Computed values

Calculations on FeCu5Al2 in P4/mmm with r²SCAN yield a Fe 3d PDOS at EF (states/eV/Fe atom) of 1.06, a Cu 3d PDOS at EF (states/eV/Cu atom) of 0.088 and an Al 3p PDOS at EF (states/eV/Al atom) of 0.30.
With r²SCAN+U, we obtain for NiSrBaF₆ in P3̄1c, #163 a CBM effective mass of 30.00 m0.
With r²SCAN, we obtain for Pb₃Th in Pm3̄m, #221 a real relative permittivity (n² − k²) at 633 nm of -14 and an ε2 at 633 nm of 29.
Calculations on Co₄La₃Ge₄ in C2/m, #12 with r²SCAN yield a magnetization M of 0.0 Bohr magnetons per atom.